DFT results

Within r2SCAN with HSE06 band edges, a hydrogen interstitial defect in brownmillerite-type Sr2In2O5 (at the chemical potential limit most favorable to the defect) is found to have a formation energy with the Fermi level at midgap of 0.30 eV.
Within r2SCAN, cubic LiGd3S4 (Pm-3m, No. 221) is found to have a total magnetic moment per atom of 0.00 μB per atom.
Ba4BiInO8 (Cmmm) was studied in r2SCAN, where its EFG tensor eigenvalue Vzz for Bi equals -4.96 ×10²¹ V/m², its η of the EFG at Bi equals 0.27, its Bi quadrupolar coupling magnitude equals 50.6 MHz, its position of the highest-frequency peak in the bismuth NQR spectrum equals 8.38 MHz, its EFG tensor eigenvalue Vzz for In equals -13.5 ×10²¹ V/m² and its η of the EFG at In equals 0.03.
bixbyite In2O3 (Ia-3) (+1.2% biaxial strain in the (001) plane) was studied in PBEsol (remark: doubtful), where its static dielectric constant κ equals 11.7.
Within r2SCAN+rVV10 with HSE06 band edges, copper incorporated on the beryllium sublattice in α-beryllium diiodide (Δμ from equilibrium with the host's decomposition products) is found to have a formation energy at the VBM for charge state +1 of 2.05 eV, a formation energy at the VBM for charge state 0 of 2.33 eV and a formation energy at the VBM for charge state -1 of 3.91 eV.
Within r2SCAN, tetragonal La2MgRh3Si4 (P-4m2, No. 115) is found to have an average Bader volume of La of 20.8 Å³, an average Bader volume of Mg of 5.8 Å³, an average Bader volume of Rh of 21.8 Å³ and an average Bader volume of Si of 17.9 Å³.
LuPdAs (P-62m) was studied in r2SCAN with spin–orbit coupling (remark: The undoped crystal's own electrons and holes change the coefficient by 10 μV/K or more up to 10²⁰ per cm³ at 300 K, up to 10²¹ at 600 K and up to 10²¹ at 900 K, and the second set's often at heavier doping and lower temperature too. Those values, of which some even have their sign reversed, hang on the overlap, and on giving electrons and holes the same relaxation time. r2SCAN can close a real gap. HSE06 gives these bands no gap), where its undoped Seebeck coefficient at room temperature in the density-of-states scattering model equals -3 μV/K, its undoped Seebeck coefficient at 600 K in the density-of-states scattering model equals 0 μV/K and its undoped Seebeck coefficient at 900 K in the density-of-states scattering model equals 9 μV/K.
triclinic La7Cu16AuO32 (P1, No. 1) was studied in r2SCAN+U, where its shear modulus G equals 49 GPa and its modulus of elasticity equals 133 GPa.
The (111) surface of Au2AsP2 (C2/m) was studied in r2SCAN, where its surface energy γ equals 0.72 J/m^2.
Within PBEsol, tetragonal VMn2Ge (P4/mmm, No. 123) (under biaxial strain of -1.2% in the (100) plane) is found to have a lattice constant c of 2.910 Å, a crystallographic density Dx of 8.491 g cm⁻³, a ⟨dNN⟩ of 2.440 Å, a shortest center-to-vertex distance in the Ge coordination polyhedron of 2.440 Å, a longest Ge–X distance (X = first-shell neighbor) of 2.475 Å and a strain perpendicular to the (100) plane of 1.015 %.
Within r2SCAN, tetragonal MnRh4CuGa2 (P4/mmm, No. 123) is found to have a volume dependence of the magnetic moment, ∂ln m/∂ln V of 0.54 and a B of 206 GPa.
Within HSE06, orthorhombic Cs2H2FI3 (Fmm2, No. 42) is found to have a lowest optical-branch frequency at the BZ center (negative for an imaginary mode) of -34.61 cm-1.
Within SOGGA, trigonal Mg2Zn2S3Se (P3m1, No. 156) (+2% [11-20] uniaxial strain, lateral dimensions fixed) is found to have a computed min. direct gap of 1.681 eV.
Within r2SCAN, a (1 0 1) slab of tetragonal YCuOTe (P4/nmm, No. 129) (terminated by Y over CuO, from the bulk band edges) is found to have an E_vac − E_CBM of 1.60 eV.
Within r2SCAN, a (1 1 0) slab of monoclinic VSbO5 (C2/c, No. 15) (terminated by O (out of VO) over V (out of VO) and O) is found to have an offset of occupied surface levels above the VB edge of 0.75 eV and an azimuthally averaged tensile surface stress of 0.2 N/m.
monoclinic Rb2PdPu3O12 (C2/m, No. 12) was studied in r2SCAN, where its magnetic moment at the Pd site equals 0.33 μB.